Computed values

[r²SCAN+U] Zn4MnO5 (space group P3m1): average self-force constant of Zn = 172 N/m, average self-force constant of Mn = 176 N/m, average self-force constant of O = 196 N/m
[r²SCAN+rVV10] Cu3(TeO3)2Br2 (space group C2/m), at 300 K: force from third-order IFCs as % of that from second-order IFCs at classical thermal displacements = 17, 4ph percentage of the scattering rate of heat-carrying modes = 19, percentage contribution of tunneling to thermal conductivity = 12
[HSE06+SOC] α-AlNaH4, p-type carriers: peak relaxation-time-normalized power factor at 300 K = 28 ×10¹⁰ W/(m K² s), peak relaxation-time-normalized power factor at 600 K = 48 ×10¹⁰ W/(m K² s), peak relaxation-time-normalized power factor at 900 K = 59 ×10¹⁰ W/(m K² s)
[r2SCAN] CrSbS2 (space group R-3m): plasma frequency ωp = 4.92 eV, root-mean-square Fermi velocity = 11.4 ×10⁵ m/s, λ × ρ0 = 23.3 ×10⁻¹⁶ Ω m², lowest Drude plasma frequency = 1.11 eV, largest principal value of ωp = 5.98 eV, best-axis ρλ = 15.8 ×10⁻¹⁶ Ω m²